Crystal & Space group & Case & Theory & Remark & Result \\
\hline
ordered Sn0.125Ge0.875Se0.125Te0.875 & #1 & neutral vacancy on the germanium sublattice (site 4 of 7), 32-atom host supercell & B1WC & doubtful & theoretical maximum bandgap in the neighbourhood of the Fermi energy 0.355 eV; theoretical energy gap between occupied and unoccupied states 0.000 eV \\
Ba2SiTe2Se2 & P21/m & - & r²SCAN+rVV10 & - & mean force-constant self-term for Ba 56 N/m; mean force-constant self-term for Si 219 N/m; mean force-constant self-term for Te 78 N/m; mean force-constant self-term for Se 113 N/m \\
BaNiSi3 & #107 & - & r2SCAN & - & abs. cross section per particle volume (small sphere in water, 400–700 nm) 13 μm²/μm³; abs. cross section per particle volume (small sphere in water, 700–1350 nm) 6.1 μm²/μm³ \\
calcite-type CrBO3 & - & - & r²SCAN+U & - & B quadrupolar coupling constant CQ (absolute value) 2.75 MHz; maximum boron nuclear quadrupole resonance (NQR) frequency 1.38 MHz; electric field gradient Vzz at O -8.45 ×10²¹ V/m²; EFG asymmetry (O) 0.26; O quadrupolar coupling constant CQ (absolute value) 5.23 MHz; maximum oxygen nuclear quadrupole resonance (NQR) frequency 1.55 MHz \\